According to r2SCAN+rVV10, Li2AgAsI6 [R3] has an occupied I 5p band center relative to the valence band maximum of -1.93 eV.
At the r2SCAN+rVV10 level, Pb3CdI2Cl6 [C2/m] shows an occupied I 5p band center relative to the valence band maximum of -1.24 eV, a chlorine 3p occupation number per atom of 5.5 and an occupied Cl 3p band center relative to the valence band maximum of -2.30 eV.
According to r2SCAN+rVV10, Tl2Y2PaSe6 [C2/m] has an occupied Pa 5f band center relative to the valence band maximum of -1.03 eV, a selenium 4p occupation number per atom of 4.6 and an occupied Se 4p band center relative to the valence band maximum of -3.15 eV.
According to r2SCAN, RbLiNp2S4 [Cmcm] has an occupied S 3p band center relative to the valence band maximum of -3.27 eV.